Calculated properties

Calculations on Ni3Ga2GeSi3 (P3m1) with DFT (r2SCAN) yield a volume of the conventional unit cell of 124.6 Å³ and a number of formula units Z of 1.
Calculations on Li₆CdTe₄ (Fd3̄m, #227) with r2SCAN+rVV10 yield a unit cell volume (Z = 8) of 2284 Å³.
With rVV10, we obtain for WMoSTe₃ (P3m1, #156) a volume of the unit cell (6 atoms) of 145.9 Å³.
Calculations on In₅GaP₄Sb₂ (P3m1, #156) with DFT (r2SCAN) yield a conventional cell volume of 333.4 Å³ and a number of atoms in the cell of 12.
With DFT-PBEsol, we obtain for YAgS2 (P2/m) a unit cell volume of 178.4 Å³, a number of formula units Z of 2 and a volume per atom of 22.30 Å³.
With DFT (r2SCAN), we obtain for Sc4Sb3 (I-43d) a volume of the conventional unit cell of 662.2 Å³ and a number of formula units Z of 4.
Calculations on Fe2Pt3Co3 (P4mm) with EAM (force field) yield a cell volume V (Z = 1) of 99.06 Å³.
Calculations on NaZnP (P4/nmm, #129) with DFT (r2SCAN) yield a unit cell volume (6 atoms) of 111.9 Å³ and a volume per atom of 18.65 Å³.
With optPBE-vdW, we obtain for MoNi₂Si₃ (Pmc2₁, #26) a unit-cell volume (Z = 2) of 159.1 Å³.
With DFT (r2SCAN), we obtain for La₄Zn₃Bi₈ (I4̄2m, #121) a volume of the unit cell (30 atoms) of 890.1 Å³ and a volume per atom of 29.67 Å³.
Calculations on ScAsS (Cmcm) with DFT (r2SCAN) yield a unit cell volume of 242.4 Å³ and a number of formula units Z of 4.
With r2SCAN+U, we obtain for Li3CrF6 (P-31m) a unit cell volume (10 atoms) of 113.1 Å³.